Calculated properties

double perovskite Sr$_2$CaMoO$_6$ by DFT-r2SCAN => 50 K vibrational entropy 17 J/(mol K), 100 K vibrational entropy 62 J/(mol K), 200 K vibrational entropy 153 J/(mol K), 298 K vibrational entropy 226 J/(mol K), 600 K vibrational entropy 381 J/(mol K), 1000 K vibrational entropy 503 J/(mol K)
Sr$_2$InNbO$_6$ [P2$_1$/c] by DFT-r2SCAN => 50 K vibrational entropy 16 J/(mol K), 100 K vibrational entropy 62 J/(mol K), 200 K vibrational entropy 155 J/(mol K), 298 K vibrational entropy 230 J/(mol K), 600 K vibrational entropy 385 J/(mol K), 1000 K vibrational entropy 508 J/(mol K)
MgHgCd2S4 [I-42m] by r2SCAN+rVV10 => 50 K vibrational entropy 54.4 J/(mol K), 100 K vibrational entropy 115.2 J/(mol K), 200 K vibrational entropy 213.6 J/(mol K), 298 K vibrational entropy 283.2 J/(mol K), 600 K vibrational entropy 416.0 J/(mol K), 1000 K vibrational entropy 516.8 J/(mol K)
In2Si2O7 [Fd-3m] by DFT-r2SCAN => 50 K vibrational entropy 12 J/(mol K), 100 K vibrational entropy 38 J/(mol K), 200 K vibrational entropy 103 J/(mol K), 298 K vibrational entropy 167 J/(mol K), 600 K vibrational entropy 320 J/(mol K), 1000 K vibrational entropy 450 J/(mol K)